PET-OMat-S (machine-learned potential) predicts that NaBSe2 (#122) has a volume of the conventional unit cell (Z = 4) of 323.9 Å³.
hybrid DFT (HSE06) gives Er2Ba3O6 (#63) a unit cell volume (Z = 4) of 804.3 Å³.
r2SCAN+D3(BJ) predicts that CuAu-ordered Al0.5Ga0.5N has a unit-cell volume of 43.17 Å³, a number of atoms in the cell of 4 and a volume per atom of 10.79 Å³.
r2SCAN+rVV10 predicts that PbRh3Sc2 (#123) has a conventional cell volume (Z = 1) of 102.1 Å³.
r2SCAN+rVV10 gives TbLaCs2S4 (#10) a volume of the unit cell of 244.5 Å³ and a number of formula units Z of 1.
DFT-PBEsol gives IrRbPoO6 (#149) a cell volume (Z = 1) of 160.2 Å³ and a volume per atom of 17.80 Å³.
r2SCAN-L predicts that Al5P2As3 (I-4m2) has a unit-cell volume of 435.4 Å³, a number of formula units Z of 2 and a volume per atom of 21.77 Å³.
PET-OMAD-S (machine-learned potential) gives Pt2IrSc3 (#12) a volume of the unit cell (12 atoms) of 203.2 Å³.
r2SCAN-L predicts that chalcopyrite Ga2SbAs has a unit cell volume of 412.1 Å³, a number of formula units Z of 4 and a volume per atom of 25.76 Å³.
MACE-MPA-0 (machine-learned potential) predicts that GaCoMnTi (#216) has a volume of the conventional unit cell of 203.9 Å³ and a number of atoms in the cell of 16.
DFT (r2SCAN) predicts that GaRuGe (#216) has a conventional cell volume (12 atoms) of 200.0 Å³.
DFT (r2SCAN) gives Mo6NaS8 (#2) a unit cell volume of 297.4 Å³ and a number of atoms in the cell of 15.